crystal, space group, system, method, remark, result
monoclinic C4H7LiO2, P21/c, -, r²SCAN+rVV10 shifted to the HSE06 gap, -, optical absorption edge at 1 μm⁻¹ (direct transitions only) 7.09 eV; calculated offset of the absorption onset above the band gap 0.10 eV; optical absorption edge at 10 μm⁻¹ (direct transitions only) 7.40 eV; α_direct at λ = 589 nm 0.00 per μm; ideal solar cell efficiency for a 0.5 μm thick absorber with direct absorption only 0.0 %
rhombohedral ZnIn4P4S, R3m, -, r²SCAN+rVV10, without LO-TO splitting, highest Γ-point phonon frequency 363 cm-1
monoclinic HfZrS, C2/m, -, DFT (r2SCAN), -, interband part of Im ε(ω) at a photon energy of 0.5 eV 31; interband part of Im ε(ω) at a photon energy of 0.75 eV 30; interband part of Im ε(ω) at a photon energy of 1 eV 29; interband part of Im ε(ω) at a photon energy of 1.25 eV 26; interband part of Im ε(ω) at a photon energy of 1.5 eV 24; interband part of Im ε(ω) at a photon energy of 2 eV 17
monoclinic InGa2Sb3, Cc, "substitutional Si on the Ga site, 4a site at x = 0.0, y = 0.42, z = -0.0, growth conditions giving the lowest defect formation energy", r²SCAN+rVV10 with HSE06 band edges, -, defect formation energy at the valence band maximum (q = +1) 0.36 eV; defect formation energy at the valence band maximum (q = 0) 1.00 eV
orthorhombic Hf2PtN, Cmcm, -, DFT (r2SCAN), -, density of states at the Fermi level 0.60 per eV per atom
(010) orthorhombic LuSeO3Cl surface, Pnma, t_film = 10.2 Å, MACE-MPA-0 (machine-learned potential), -, surface energy per unit area 0.41 J m⁻²
YSi, Pnma, -, DFT (r2SCAN), -, incompressibility 93 GPa
tetragonal LaY2Sn, P4mm, -, DFT (PBEsol), -, bulk resistivity at room temperature 82.4 μΩ·cm
Au5SbS4, P-1, -, DFT (PBEsol), -, E_form 0.01 eV atom⁻¹
monoclinic BaMoTeO5F2, P21/c, -, DFT (r2SCAN), -, average net Bader charge per Ba atom 1.74 e; average net Bader charge per Mo atom 2.85 e; average net Bader charge per Te atom 2.49 e; average net Bader charge per O atom -1.10 e; average net Bader charge per F atom -0.80 e
trigonal Sc2BAlN4, P3m1, -, SCAN+rVV10, -, cell volume per atom 11.3 Å³ per atom
rhombohedral BaCaAg17, R3m, -, DFT (r2SCAN), -, worst-axis ρ0λ 21.5 ×10⁻¹⁶ Ω m²
tetragonal MgV4O9, P4/n, -, hybrid DFT (HSE06), -, optical dielectric constant 3.84; n 1.96; refractive index anisotropy (Δn) 0.032; electronic zero-frequency reflectivity R(0) 0.105; high-frequency polarizability α∞ 18.7 Å³ per formula unit
hexagonal lithium arsenide (Li3As), P63/mmc, "(10-10) surface plane, outermost layer a half-occupied layer of Li, subsurface Li2As, from the bulk band edges", DFT (r2SCAN), -, E_vac − E_CBM 2.01 eV
(110) triclinic La3AuS6 surface, P-1, t_film = 7.1 Å, DFT (r2SCAN), -, calculated smallest direct gap 1.098 eV
La3WO6Cl3, P63/m, -, DFT (r2SCAN), -, square root of the per-axis mean-square displacement (MSD) of La at 298 K 0.074 Å; square root of the per-axis mean-square displacement (MSD) of W at 298 K 0.059 Å; square root of the per-axis mean-square displacement (MSD) of O at 298 K 0.082 Å; square root of the per-axis mean-square displacement (MSD) of Cl at 298 K 0.096 Å